Calculated properties

Formula & Space group & Functional & Density of states at the Fermi energy [per eV per atom] \\
\hline
RhPt$_{6}$Zn & P4/mmm & r2SCAN & 0.99 \\
SrCu2Si2 & I4/mmm & r2SCAN & 0.31 \\
Y$_{2}$Pd$_{3}$Ga$_{4}$Al & P-4m2 & r2SCAN & 0.51 \\
V$_{2}$Mn$_{2}$Ga & I4mm & r2SCAN & 0.29 \\
Ti$_{6}$FeIr & I4/mmm & r2SCAN & 1.13 \\
Mg$_{2}$Zn$_{2}$In & P4/mbm & r2SCAN & 0.32 \\
BaSrPd$_{2}$As$_{4}$ & Amm2 & r2SCAN & 0.30 \\
FeIr3 & I4/mmm & r2SCAN & 0.62 \\
Ag$_{6}$Zn & R-3m & r2SCAN & 0.27 \\
Ni5CuGa2 & Pbam & r2SCAN & 0.65 \\
Y$_{2}$MnNi$_{3}$Ga$_{4}$ & P-4m2 & r2SCAN & 0.61 \\
La8Co2Ir & C2/m & r2SCAN & 0.94 \\
WC-type ZrTe & - & r2SCAN & 0.12 \\
Th2Ni17-type Gd$_{2}$Zn$_{17}$ & - & r2SCAN & 0.22 \\
Ni$_{3}$CuAl$_{4}$ & P4/mmm & r2SCAN & 0.31 \\
La$_{4}$SiPSe$_{2}$ & P2/m & r2SCAN+rVV10 & 0.27 \\